rhombohedral VLiF$_{3}$ (R$\bar{3}$) by GGA-PBEsol -> unit-cell volume (hexagonal axes) 303.8 Å³, number of formula units Z 6
orthorhombic Rh$_{5}$Mo$_{3}$ (Amm2) by r2SCAN+SOC -> unit-cell volume (16 atoms) 227.9 Å³, volume per atom 14.25 Å³